C32H16GeI4N8 (#2) by r2SCAN+rVV10 → calculated smallest direct gap 1.16 eV, calculated E_g^SOC 1.15 eV
Hf5TiS6 (#189), biaxially strained by +1% in the (0001) plane by PET-OMAD-S (machine-learned potential) → lowest optical-branch frequency at the BZ center (negative for an imaginary mode) 118.0 cm⁻¹
L12 ScAl3 (Pm-3m), holes by HSE06 + SOC → thermoelectric power at 300 K and a carrier density of 1e+18 cm⁻³ 1 μV/K, thermoelectric power at 300 K and a carrier density of 1e+19 cm⁻³ 1 μV/K, thermoelectric power at 300 K and a carrier density of 1e+20 cm⁻³ 1 μV/K, thermoelectric power at 300 K and a carrier density of 1e+21 cm⁻³ 0 μV/K
YAu3 (#59) by r2SCAN → V/N 19.9 Å³/atom